First-principles data

Task: estimate the DFT-r2SCAN result for B3 magnesium oxide.
Answer: K$_{0}$ 126 GPa
When MgO (rock-salt, Fm-3m) is measured, the bulk modulus is 167 GPa (extrapolated to the athermal limit).

Q: What does DFT-r2SCAN give for the Ag-In-Sn compound AgInSn$_{2}$ (R3m)?
A: The worst-axis ρ$_{0λ}$ is 12.2 ×10⁻¹⁶ Ω m².

Q: What does DFT-r2SCAN give for yttrium platinum oxide (YPt$_{3}$O$_{6}$) (Cmmm)?
A: The absorption cross section per particle volume (C$_{abs}$/V) for a small sphere immersed in water, 400 to 700 nm is 12 μm²/μm³ and the absorption cross section per particle volume (C$_{abs}$/V) for a small sphere immersed in water, 700 to 1350 nm is 4.4 μm²/μm³.

Q: What does DFT-r2SCAN give for SrPdAuGe2 (I-4m2)?
A: The electronic density of states N(E$_{F}$) with SO coupling is 0.44 per eV per atom.